The (110) surface of MgScZrIr (space group F-43m) (9.4 Å film) was studied in DFT-r2SCAN, where its surface energy equals 1.27 J m⁻².
Within DFT-r2SCAN, the (011) surface plane of orthorhombic Li<sub>2</sub>InAl (space group Pmma) is found to have a surface energy of 0.61 J m⁻².
The (0001) surface plane of rhombohedral NaAu<sub>31</sub>S<sub>16</sub> (space group R-3m) was studied in DFT-r2SCAN, where its surface energy equals 0.50 J m⁻².
Within DFT-r2SCAN, the (101) surface plane of orthorhombic CeZn<sub>3</sub> (space group Pnma) (Zn-terminated, with Ce beneath) is found to have a surface energy of 1.12 J m⁻².
Within r2SCAN+rVV10, the (100) surface plane of monoclinic Rb<sub>2</sub>MgGeTe<sub>4</sub> (space group C2/c) is found to have a surface energy of 0.31 J m⁻².
Within DFT-r2SCAN, the (310) surface plane of orthorhombic Cu<sub>2</sub>SiS<sub>3</sub> (space group Cmc2<sub>1</sub>) is found to have a surface energy of 0.40 J m⁻².
The (10-2) surface plane of monoclinic BiScSe<sub>3</sub> (space group P2<sub>1</sub>/m) was studied in r2SCAN+rVV10, where its surface energy equals 0.45 J m⁻².
The (0001) surface plane of trigonal OsGaAl (space group P3<sub>1</sub>12) was studied in DFT-r2SCAN, where its surface energy equals 1.96 J m⁻².
Within DFT-r2SCAN, the (100) surface of Pt8Al (space group I4/mmm) (12.4 Å film) is found to have a surface energy of 2.23 J m⁻².
Within DFT-r2SCAN, the (421) surface plane of monoclinic Co<sub>5</sub>Ni<sub>2</sub> (space group C2/m) is found to have a surface energy of 2.63 J m⁻².
The (001) surface of BiS2 (space group P21) (ending in Bi over S) was studied in r2SCAN+rVV10, where its surface energy equals 0.59 J m⁻².
Within r2SCAN+U, the (111) surface plane of orthorhombic WO<sub>2</sub> (space group Pbcn) is found to have a surface energy of 1.46 J m⁻².